LiSr₂La₂RuO₈ (Imm2, No. 44), 99Ru Mössbauer effect | r2SCAN | average isomer shift relative to Ru metal: 0.09 mm/s